Calculated properties

r²SCAN+D3(BJ) gives GeS2 (P21/c) a conventional cell volume (12 atoms) of 288.9 Å³ and a volume per atom of 24.07 Å³. DFT-PBEsol gives CaYAuGe (F-43m) a volume of the conventional unit cell (16 atoms) of 359.1 Å³.